DFT results

Compound  Space group  Case  Method  Cubic anharmonic force as a percentage of the harmonic force at classical thermal displacements  Percent of heat-carrying phonon scattering due to four-phonon processes  Coherences' conductivity κ$_{C}$ as a percentage of total lattice thermal conductivity
TiZrBa$_{2}$N$_{4}$  P4mm, No. 99  at 300 kelvin  r2SCAN meta-GGA  14  7  3